Computed values

Compound	Symmetry	System	Functional	γ [mJ/(mol K²)]
K2ScRuO6	Fm-3m	-	PBEsol+DMFT	12.27
SrPdS2O	Cmcm	lattice parameters set to SrNiS2O values	PBEsol+DMFT	6.650